Q: What does DFT-r2SCAN give for Rb₃BS₃ (space group P2₁/c, No. 14)?
A: The conventional cell volume is 845.9 Å³, the number of formula units Z is 4 and the volume per atom is 30.21 Å³.

Task: estimate the DFT-HSE06 result for Sr2Au4ZnAgAl4 (space group C2/m).
Answer: volume of the conventional unit cell (24 atoms) 509.4 Å³

Q: What does DFT-PBEsol give for ScGaAl₂N₄ (space group Pm, No. 6)?
A: The conventional cell volume is 92.30 Å³ and the number of atoms in the cell is 8.

Q: What does PET-OMat-S (machine-learned potential) give for GdCoNi₄ (space group Cmmm, No. 65)?
A: The volume of the unit cell (Z = 2) is 164.5 Å³.

Task: estimate the DFT-PBE result for VFe₃ (space group Fm3̄m, No. 225).
Answer: unit cell volume (16 atoms) 186.4 Å³ and volume per atom 11.65 Å³

Task: estimate the DFT-PBEsol result for InGa₄BP₆ (space group Cm, No. 8).
Answer: unit cell volume (24 atoms) 465.6 Å³ and volume per atom 19.40 Å³

Task: estimate the PET-OMAD-S (machine-learned potential) result for InAl₂PAs₂ (space group Immm, No. 71).
Answer: cell volume (12 atoms) 224.8 Å³

Q: What does MACE-MPA-0 (machine-learned potential) give for BaPtGe (space group P6̄m2, No. 187)?
A: The cell volume (Z = 1) is 81.79 Å³.

Q: What does PET-OMat-S (machine-learned potential) give for vacancy-ordered double perovskite Cs2SnCl6 (space group Fm-3m)?
A: The conventional cell volume (Z = 4) is 1246 Å³ and the volume per atom is 34.60 Å³.

Q: What does SevenNet-l3i5 (machine-learned potential) give for Ni₂CuAl₃ (space group P4/mmm, No. 123)?
A: The conventional cell volume (6 atoms) is 74.78 Å³ and the volume per atom is 12.46 Å³.

Q: What does DFT-r2SCAN give for Hf₄PdC₃ (space group R3̄m, No. 166)?
A: The unit cell volume (hexagonal axes) is 338.9 Å³, the number of formula units Z is 3 and the volume per atom is 14.12 Å³.

Q: What does DFT-r2SCAN give for CsPbCO₃F (space group P6̄m2, No. 187)?
A: The volume of the conventional unit cell is 126.6 Å³ and the number of formula units Z is 1.

Task: estimate the DFT-r2SCAN result for TiPtSi (space group F4̄3m, No. 216).
Answer: unit cell volume (Z = 4) 202.0 Å³

Q: What does DFT-r2SCAN give for gamma-cesium lead iodide (space group Pnma, No. 62)?
A: The unit cell volume is 978.8 Å³ and the number of formula units Z is 4.

Q: What does BEEF-vdW give for high-pressure cubic palladium(II) fluoride?
A: The cell volume (Z = 4) is 159.1 Å³.

Task: estimate the PET-OMAD-S (machine-learned potential) result for ZrCo₆Ge₆ (space group P6/mmm, No. 191).
Answer: volume of the conventional unit cell 165.6 Å³ and number of formula units Z 1

Task: estimate the DFT (LDA) result for SbBi₃ (space group Im3̄m, No. 229).
Answer: volume of the unit cell 251.9 Å³ and number of formula units Z 2

Q: What does r2SCAN+rVV10 give for Y3Sn6N11 (space group P4bm)?
A: The volume of the conventional unit cell (Z = 2) is 641.6 Å³ and the volume per atom is 16.04 Å³.

Task: estimate the PET-MAD-S 1.6 (machine-learned potential) result for Tl₂ZnF₄ (space group I4/mmm, No. 139).
Answer: volume of the unit cell (Z = 2) 233.9 Å³ and volume per atom 16.71 Å³

Task: estimate the DFT-PBEsol result for Sr₂FeGaO₅ (space group Ima2, No. 46).
Answer: conventional cell volume 466.2 Å³ and number of atoms in the cell 36

Q: What does Stillinger-Weber (force field) give for HgZnTe2 (space group P3m1)?
A: The cell volume V is 370.7 Å³ and the number of formula units Z is 3.

Task: estimate the DFT-PBEsol result for ZrCo₂Ge (space group Immm, No. 71).
Answer: volume of the conventional unit cell 107.4 Å³, number of atoms in the cell 8 and volume per atom 13.42 Å³

Q: What does r2SCAN+SOC give for Lu₃Ru₂In (space group P4/mmm, No. 123)?
A: The unit-cell volume (Z = 1) is 122.1 Å³.

Task: estimate the DFT-r2SCAN result for GaAl3PSb3 (space group R3m).
Answer: unit cell volume (hexagonal axes) 651.3 Å³ and number of atoms in the cell 24